With r2SCAN+rVV10, we obtain for NH4At2 [P4_2/nmc] a conventional cell volume of 301.7 Å³, a number of atoms in the cell of 14 and a volume per atom of 21.55 Å³.
Calculations on LuSeCl [Pmmn] with rev-vdW-DF2 yield a unit-cell volume of 162.8 Å³, a number of atoms in the cell of 6 and a volume per atom of 27.14 Å³.
Calculations on stannite CuZn2InS4 [I-42m] with MACE-MPA-0 (machine-learned potential) yield a unit cell volume (16 atoms) of 337.7 Å³.
Calculations on Bi2PdHfSe6 [P2_1] with r2SCAN+rVV10 yield a volume of the unit cell of 515.2 Å³, a number of formula units Z of 2 and a volume per atom of 25.76 Å³.
Calculations on Cu6GaGe [Pmm2] with r²SCAN yield a cell volume of 98.08 Å³ and a number of atoms in the cell of 8.
With SevenNet-l3i5 (machine-learned potential), we obtain for ScAlBN3 [P3m1] a volume of the unit cell of 62.02 Å³ and a number of atoms in the cell of 6.
Calculations on zinc sulfide [P4_2/mnm] with PET-OMAD-S+D3(BJ) (machine-learned potential) yield a volume of the unit cell (Z = 4) of 157.1 Å³.
With PET-OMat-S (machine-learned potential), we obtain for Ge2C [I4_1/amd] a volume of the unit cell (Z = 4) of 187.0 Å³.